Calculated properties

[DFT (r2SCAN)] Hf4InC3 [P63/mmc]: permittivity at 633 nm (ε1) = 3.9, permittivity at 633 nm (ε2) = 22
[DFT (r2SCAN)] Y2Rh3Ge [P63/mmc]: permittivity at 633 nm (ε1) = 6.8, permittivity at 633 nm (ε2) = 26
[DFT (r2SCAN)] Sr2Zn4In3Al [P-4m2]: permittivity at 633 nm (ε1) = -3.5, permittivity at 633 nm (ε2) = 23
[DFT (r2SCAN)] Y4ScS7 [Cm]: permittivity at 633 nm (ε1) = 4.6, permittivity at 633 nm (ε2) = 0.91
[DFT (r2SCAN)] Ca3Ir4Ga7 [C2/m]: permittivity at 633 nm (ε1) = -7.3, permittivity at 633 nm (ε2) = 18
[r2SCAN+rVV10] Ba3Cu2Sb4 [C2/m]: permittivity at 633 nm (ε1) = 0.52, permittivity at 633 nm (ε2) = 13
[DFT (r2SCAN)] Y2Ga2Te [R-3m]: permittivity at 633 nm (ε1) = 11, permittivity at 633 nm (ε2) = 17
[DFT (r2SCAN)] Sc2NiZn [P4/mmm]: permittivity at 633 nm (ε1) = 1.3, permittivity at 633 nm (ε2) = 12
[DFT (r2SCAN)] HfMn4Sn [F-43m]: permittivity at 633 nm (ε1) = 0.26, permittivity at 633 nm (ε2) = 27
[DFT (r2SCAN)] SrLaMg2Rh [P4/mmm]: permittivity at 633 nm (ε1) = 1.8, permittivity at 633 nm (ε2) = 9.6
[DFT (r2SCAN)] La2MgIr4Ga3 [P-4m2]: permittivity at 633 nm (ε1) = 4.7, permittivity at 633 nm (ε2) = 22
[DFT (r2SCAN)] La2Mg15In2 [R-3m]: permittivity at 633 nm (ε1) = -21, permittivity at 633 nm (ε2) = 24